First-principles data

Task: estimate the r2SCAN+D3(BJ) result for rhombohedral LaCaAsTe in R3m, #160.
Answer: conventional cell volume (hexagonal axes, 12 atoms) 367.6 Å³

Q: What does r²SCAN give for tetragonal Pd$_{3}$MgBa$_{2}$As$_{4}$ in P$\bar{4}$m2, #115?
A: The unit-cell volume is 217.7 Å³ and the number of formula units Z is 1.

Task: estimate the r²SCAN result for ScGa5As in P21/c.
Answer: volume of the unit cell (Z = 8) 1102 Å³

Q: What does PBEsol give for trigonal Zn$_{5}$Hg$_{3}$S$_{7}$Se in P3m1, #156?
A: The volume of the unit cell is 349.7 Å³, the number of formula units Z is 1 and the volume per atom is 21.85 Å³.

Q: What does vdW-DF2 give for rhombohedral Pb$_{5}$Se$_{6}$ in R$\bar{3}$m, #166?
A: The unit-cell volume (hexagonal axes) is 1080 Å³, the number of atoms in the cell is 33 and the volume per atom is 32.71 Å³.

Task: estimate the r²SCAN result for tetragonal CoPaC$_{2}$ in P4/nmm, #129.
Answer: unit cell volume (Z = 2) 91.28 Å³ and volume per atom 11.41 Å³

Task: estimate the r²SCAN result for hexagonal AgZn$_{7}$ in P$\bar{6}$m2, #187.
Answer: unit-cell volume (8 atoms) 115.8 Å³

Q: What does r²SCAN give for Ca2Ni2H3 in R-3m?
A: The volume of the unit cell (hexagonal axes) is 251.4 Å³, the number of formula units Z is 3 and the volume per atom is 11.97 Å³.

Q: What does HSE06+D3 give for orthorhombic HgCuSeBr in Pmma, #51?
A: The volume of the conventional unit cell (Z = 4) is 399.7 Å³ and the volume per atom is 24.98 Å³.

Task: estimate the HSE06 result for scheelite-type CsTcO4 in I41/a.
Answer: unit-cell volume 527.8 Å³ and number of atoms in the cell 24

Q: What does LDA give for trigonal NiIrRu$_{2}$ in P3m1, #156?
A: The cell volume V (Z = 1) is 50.90 Å³.

Q: What does r2SCAN+U+rVV10 give for VOBr2 in C2/c?
A: The unit cell volume (Z = 8) is 756.5 Å³.

Task: estimate the PBEsol result for trigonal Ga$_{3}$Ni$_{9}$BC$_{2}$ in P$\bar{3}$m1, #164.
Answer: unit-cell volume 157.9 Å³ and number of formula units Z 1

Q: What does r²SCAN give for hexagonal CdCuDy in P$\bar{6}$2m, #189?
A: The volume of the unit cell (9 atoms) is 183.9 Å³.

Task: estimate the PET-OMat-S (machine-learned potential) result for Mg3Cd3Sb4 in P-42m.
Answer: cell volume V 311.6 Å³ and number of formula units Z 1

Q: What does r²SCAN give for SrHgCd in P63/mmc?
A: The unit cell volume (Z = 2) is 173.5 Å³.